DFT (r2SCAN) run on Ruddlesden-Popper dibarium stannate, partner: Au(111) finished: work of adhesion to Au(111) by r2SCAN = 0.32 J/m², wetting ratio with Au(111) by r2SCAN = 0.19, energy of the interface with Au(111) by r2SCAN = 1.09 J/m²